LDA gives NiRuAl$_{2}$ (P4/mmm) a lowest optical phonon at the zone centre (negative if imaginary) of 173.8 cm⁻¹.